Calculated properties

[r²SCAN] CO3S3Sc8 (R-3m): reflectance at 450 nm = 31 %, reflectance at 550 nm = 46 %, reflectance at 633 nm = 51 %, reflectance at 650 nm = 53 %
[r²SCAN] CuScY (Pnma): reflectance at 450 nm = 48 %, reflectance at 550 nm = 50 %, reflectance at 633 nm = 53 %, reflectance at 650 nm = 53 %
[r²SCAN] Ag6Au2Zn (C2/m): reflectance at 450 nm = 71 %, reflectance at 550 nm = 83 %, reflectance at 633 nm = 88 %, reflectance at 650 nm = 88 %
[r²SCAN] Mo5RuV6 (Immm): reflectance at 450 nm = 56 %, reflectance at 550 nm = 61 %, reflectance at 633 nm = 61 %, reflectance at 650 nm = 61 %
[r²SCAN] Ag5Au6Ge (Immm): reflectance at 450 nm = 54 %, reflectance at 550 nm = 72 %, reflectance at 633 nm = 78 %, reflectance at 650 nm = 79 %
[r²SCAN] Co2Sc3Zr (Pmc21): reflectance at 450 nm = 53 %, reflectance at 550 nm = 51 %, reflectance at 633 nm = 52 %, reflectance at 650 nm = 52 %
[r2SCAN+rVV10] β-Sb2Te3: reflectance at 450 nm = 82 %, reflectance at 550 nm = 80 %, reflectance at 633 nm = 78 %, reflectance at 650 nm = 78 %
[r²SCAN] RuTi2Zr (P4/mmm): reflectance at 450 nm = 58 %, reflectance at 550 nm = 54 %, reflectance at 633 nm = 59 %, reflectance at 650 nm = 59 %